thallium rhodium fluoride TlRhF6 [R-3, rhombohedral]
functional: DFT (PBEsol)
unit cell volume (hexagonal axes, 24 atoms): 329.5 Å³
volume per atom: 13.73 Å³

intermetallic Mg3Au2Zn4 [C2/m, monoclinic]
functional: r2SCAN meta-GGA
unit cell volume (Z = 2): 317.6 Å³
volume per atom: 17.64 Å³

calcium cobalt silicide CaCoSi2 [Cmcm, orthorhombic]
functional: r2SCAN meta-GGA
unit cell volume: 262.4 Å³
number of atoms in the cell: 16

KYO2 [P63/mmc]
functional: DFT (PBEsol)
unit cell volume (Z = 2): 125.9 Å³
volume per atom: 15.74 Å³

In4PN2Sb [Pm, monoclinic]
functional: HSE12s
unit cell volume (Z = 1): 170.7 Å³
volume per atom: 21.34 Å³

hafnium vanadium aluminum carbide HfV3Al2C2 [P3m1, trigonal]
functional: rev-vdW-DF2
unit cell volume (8 atoms): 104.7 Å³

WNBr [Cmmm, orthorhombic]
functional: CHGNet 0.3.0 (machine-learned potential)
unit cell volume: 209.8 Å³
number of atoms in the cell: 12

Cu4AgAs3S4 [Pm, monoclinic]
functional: PET-MAD-S 1.6 (machine-learned potential)
unit cell volume (12 atoms): 233.1 Å³

AlWSe2S2 [Cmmm, orthorhombic]
functional: r2SCAN+SOC
unit cell volume: 248.3 Å³
number of atoms in the cell: 12

intermetallic IrNi [Pmmn, orthorhombic]
functional: r2SCAN meta-GGA
unit cell volume (Z = 2): 50.36 Å³
volume per atom: 12.59 Å³

Bi2Ca4PN [Amm2, orthorhombic]
functional: DFT (PBE)
unit cell volume: 430.3 Å³
number of atoms in the cell: 16

gold manganese antimonide Au5Mn2Sb [I4/mmm, tetragonal]
functional: DFT (PBEsol)
unit cell volume: 275.8 Å³
number of formula units Z: 2
volume per atom: 17.24 Å³

Pt2Sn2S2Te5Se [Cm, monoclinic]
functional: DFT (PBEsol)
unit cell volume: 591.3 Å³
number of formula units Z: 2

K3TeH [Pm-3m]
functional: PET-OMat-S (machine-learned potential)
unit cell volume (5 atoms): 156.4 Å³
volume per atom: 31.28 Å³

Hg2Cd3Zn5Se2Te8 [Pm, monoclinic]
functional: DFT (PBEsol)
unit cell volume: 593.3 Å³
number of formula units Z: 1

CrMoO3 [R3c]
functional: r2SCAN+U
unit cell volume (hexagonal axes, Z = 6): 325.5 Å³
volume per atom: 10.85 Å³

GaMg2PN4 [Pmn2_1, orthorhombic]
functional: r2SCAN+rVV10
unit cell volume (16 atoms): 174.6 Å³

stannite-type InZn2CuS4
functional: DFT (PBEsol)
unit cell volume: 320.0 Å³
number of atoms in the cell: 16

double perovskite ScNaCs2Cl6
functional: r2SCAN+rVV10
unit cell volume (Z = 4): 1126 Å³

antifluorite Be2B [Fm-3m, cubic]
functional: r2SCAN+D3
unit cell volume (12 atoms): 93.72 Å³

Fe2Ni [I4/mmm]
functional: PET-OMat-S (machine-learned potential)
unit cell volume: 68.38 Å³
number of formula units Z: 2
volume per atom: 11.40 Å³

ytterbium copper arsenide YbCuAs2 [P4/nmm, tetragonal]
functional: r2SCAN meta-GGA
unit cell volume (8 atoms): 147.8 Å³

intermetallic ZrAuIn [P6_3mc, hexagonal]
functional: HSE06 hybrid DFT
unit cell volume (6 atoms): 125.5 Å³

ZnBaP2O7 [P-1, triclinic]
functional: DFT (PBEsol)
unit cell volume: 286.7 Å³
number of atoms in the cell: 22
volume per atom: 13.03 Å³

Na2AgTl3S6 [C2/m]
functional: HSE06 hybrid DFT
unit cell volume: 521.1 Å³
number of formula units Z: 2

intermetallic MnCo [Pmma, orthorhombic]
functional: r2SCAN meta-GGA
unit cell volume: 40.25 Å³
number of atoms in the cell: 4

BiAl2Rb2AsH2 [Pm, monoclinic]
functional: DFT (PBEsol)
unit cell volume: 611.0 Å³
number of atoms in the cell: 24

bismuth gallium oxide BiGaO2 [P-1, triclinic]
functional: r2SCAN+rVV10
unit cell volume (48 atoms): 773.8 Å³

PbSiAs2 [R3m, rhombohedral]
functional: vdW-DF-C09
unit cell volume (hexagonal axes): 347.3 Å³
number of atoms in the cell: 12

Y10In3Bi3 [P-62m]
functional: r2SCAN+rVV10
unit cell volume: 462.7 Å³
number of atoms in the cell: 16
volume per atom: 28.92 Å³

zinc hafnium oxide ZnHf2O5 [Cmcm, orthorhombic]
functional: HSE06 hybrid DFT
unit cell volume: 429.8 Å³
number of formula units Z: 4
volume per atom: 13.43 Å³

Li3CmBi2 [P-3m1, trigonal]
functional: r2SCAN meta-GGA
unit cell volume (6 atoms): 140.2 Å³
volume per atom: 23.36 Å³